r²SCAN+SOC predicts that rhombohedral CaLuSeS [R3m] has a volume of the conventional unit cell (hexagonal axes, Z = 3) of 266.7 Å³.
r²SCAN+D4 predicts that BiSb3SeTe5 [Cm] has a cell volume V (Z = 2) of 656.4 Å³.
r²SCAN+rVV10 gives monoclinic CdGeI₄ [C2/m] a volume of the unit cell of 430.9 Å³ and a number of atoms in the cell of 12.
PET-OMAD-S (machine-learned potential) gives trigonal SnGeSi [P3m1] a conventional cell volume (Z = 2) of 152.8 Å³ and a volume per atom of 25.46 Å³.
r²SCAN+rVV10 gives InAl2P3 [Imm2] a cell volume V of 263.4 Å³, a number of atoms in the cell of 12 and a volume per atom of 21.95 Å³.
r²SCAN+D3(BJ) predicts that ScTaS4 [P2/m] has a conventional cell volume (Z = 1) of 126.3 Å³ and a volume per atom of 21.05 Å³.
r²SCAN predicts that α-Li₃N has a cell volume V of 44.44 Å³ and a number of formula units Z of 1.
r²SCAN gives rhombohedral LiFeC₂O₆ [R3̄] (remark: not the ground state) a unit cell volume (hexagonal axes) of 277.1 Å³ and a number of formula units Z of 3.
GGA-PBEsol gives trigonal Ba₃Mg₂ [P3̄m1] a unit cell volume (5 atoms) of 231.8 Å³ and a volume per atom of 46.36 Å³.
LDA predicts that hexagonal TaVN₂ [P6̄m2] has a cell volume V (4 atoms) of 37.53 Å³.
HSE06+D3 predicts that CS2 [Pbcn] has a unit cell volume (12 atoms) of 363.9 Å³ and a volume per atom of 30.32 Å³.
GGA-PBEsol predicts that trigonal CoNi₂Cu₂ [P3̄m1] has a cell volume V of 53.70 Å³, a number of atoms in the cell of 5 and a volume per atom of 10.74 Å³.